Fe3CoB4 (Pm) by DFT-PBE -> density 7.06 g/cm³, energy above competing phases 17 meV/atom, cohesive energy 5.97 eV/atom, states at Fermi level 0.57 per eV per atom
NbVO5 (P4) by DFT-r2SCAN -> density 4.00 g/cm³, energy above competing phases 21 meV/atom, cohesive energy 6.31 eV/atom
Ti2O (dititanium oxide) (P-31m) by DFT-r2SCAN -> density 5.12 g/cm³, energy above competing phases -31 meV/atom, cohesive energy 6.05 eV/atom, states at Fermi level 0.39 per eV per atom [expt.: Ti2O (hexagonal, P-3m1): density 5 g/cm³ (X-ray density)]
MnB2O4 (C2221) by r2SCAN+U -> density 3.93 g/cm³